Computed values

* tetragonal NiCo3Pd4Ge4 (space group I-42m, no. 121): r2SCAN meta-GGA conventional cell volume (24 atoms) 323.9 Å³